Calculations on PmCu3 (P63/mmc) with r²SCAN with the coupling to phonons yield a Sommerfeld coefficient γ in r2SCAN of 9.51 mJ/(mol K²).
Calculations on CHf₂Tl MAX phase with r²SCAN with the coupling to phonons yield a Sommerfeld coefficient γ in r2SCAN of 2.40 mJ/(mol K²).
With r²SCAN with the coupling to phonons, we obtain for Ge₂LaNi (Cmcm, #63) a Sommerfeld coefficient γ in r2SCAN of 6.00 mJ/(mol K²).
With r²SCAN with the coupling to phonons, we obtain for MgZr₃ (Pm3̄m, #221) a Sommerfeld coefficient γ in r2SCAN of 13.25 mJ/(mol K²).
Calculations on TaTc (Pm3̄m, #221) with r²SCAN with the coupling to phonons yield a Sommerfeld coefficient γ in r2SCAN of 1.12 mJ/(mol K²).
With r²SCAN with the coupling to phonons, we obtain for Bi₅Pd₃Te (P3m1, #156) a Sommerfeld coefficient γ in r2SCAN of 14.03 mJ/(mol K²).
With r²SCAN with the coupling to phonons, we obtain for GeSc₆Se₅ (C2/m, #12) a Sommerfeld coefficient γ in r2SCAN of 20.10 mJ/(mol K²).